Computed values

crystal, symmetry, case, method, remark, result
PbUO4 (lead uranate), #57, Pb-on-U antisite defect (Pb_U), r2SCAN with HSE06 band edges, -, (2+/2-) thermodynamic transition level below the conduction band edge 2.67 eV
Ca2ZrTiSi2O10, #2, "N on the O site (N_O), 2i Wyckoff site with reduced coordinates (0.39, 0.24, 0.57)", r2SCAN with HSE06 band edges, -, (3+/2+) thermodynamic transition level below the conduction band edge 4.59 eV; (2+/1+) thermodynamic transition level above the valence band edge 1.93 eV; (2+/1+) thermodynamic transition level below the conduction band edge 3.09 eV; (1+/1-) thermodynamic transition level above the valence band edge 2.18 eV; (1+/1-) thermodynamic transition level below the conduction band edge 2.83 eV
alpha-ZnP2O6, C2/c, "C on O's site, site 8f at 0.15 0.26 0.19", r2SCAN with HSE06 band edges, -, (2+/1+) thermodynamic transition level below the conduction band edge 5.11 eV; (1-/2-) thermodynamic transition level above the valence band edge 3.97 eV
beta-gallia, #12, "Cl on the O site (Cl_O), 4i Wyckoff site with reduced coordinates (0.16, 0, 0.61)", r2SCAN with HSE06 band edges, further charges may be stable, (1+/0) thermodynamic transition level below the conduction band edge 0.03 eV
As2TeSe2, #12, "missing As atom (v_As), 4i Wyckoff site with reduced coordinates (0.12, 0, 0.43)", r2SCAN+rVV10 with HSE06 band edges, "The perfect crystal gains by a distortion that a defect or a carrier set off in another calculation, so it is probably unstable at 0 K, and these numbers are for the undistorted form; From another starting structure this defect rearranged the whole cell, so a lower form exists, its energies are upper limits, and its levels may be wrong", (1+/3-) thermodynamic transition level below the conduction band edge 0.53 eV
beta-vanadia, -, "missing O atom (Va_O), Wyckoff position 2e at (0.68, 0.25, 0.0)", DD-RSH-CAM, further charges may be stable, (2+/1+) thermodynamic transition level below the conduction band edge 2.75 eV